{"compound": "4H-SiC", "method": "GGA-PBE", "volume of the unit cell [Å³]": 84.98, "number of atoms in the cell": 8}